Computed values

AuCrGeSe3 (space group No. 63)
functional: r²SCAN
principal EFG component V_zz at the Cr site: 4.75 ×10²¹ V/m²
(V_xx − V_yy)/V_zz at the Cr site: 0.23
magnitude of the Cr quadrupole coupling constant: 17.2 MHz
highest Cr NQR frequency: 8.68 MHz
principal EFG component V_zz at the Ge site: 7.72 ×10²¹ V/m²
(V_xx − V_yy)/V_zz at the Ge site: 0.64

Sc2W2C3 (space group No. 12)
functional: r²SCAN
shortest nearest-neighbor distance: 2.034 Å

Ag2InBS4 (space group No. 82), +3% biaxial strain in the (001) plane, other dimensions held
functional: r²SCAN
lowest zone-centre optic mode frequency (negative when imaginary): 32.03 cm-1
average electronic part of the relative permittivity: 6.778
static refractive index n(0) averaged over directions: 2.603

Sr2Rh3Ga5 (space group No. 72)
functional: r²SCAN
C_abs/V of a small sphere in water (400–700 nm): 23 μm²/μm³
C_abs/V of a small sphere in water (700–1350 nm): 5.4 μm²/μm³

NbNi2Al (space group No. 123)
functional: HSE06
remark: without LO-TO splitting
ω_max(Γ): 321 cm-1

diamond cubic Si (space group Fd-3m)
functional: HSE06
calculated lowest direct band-gap energy E_dir: 3.369 eV
median photon energy of the optical transitions: 4.746 eV
total energy with respect to the P43212 structure: -187.4 meV/atom
expt.: smallest direct gap = 3.4 eV (300 K)

tetragonal CdZnTe2(100) [zincblende (110)] covered by cubic HfPdSn(110)
functional: r²SCAN+rVV10
work of separation per unit area: 1.90 J/m²
smallest cross-interface atomic separation: 2.62 Å
potential step due to the interface dipole: 0.27 eV

Mg6ZrBi (space group No. 38)
functional: r²SCAN
first-neighbor distance r(Mg–Mg): 3.00 Å
minimum Mg–Bi interatomic distance: 3.05 Å
minimum Mg–Zr interatomic distance: 3.05 Å